Computed values

BaThO3 in Pnma / LDA / volume of the conventional unit cell: 347.8 Å³ / number of atoms in the cell: 20
B4C in Cm, #8 / B3LYP / unit-cell volume: 217.5 Å³ / number of formula units Z: 6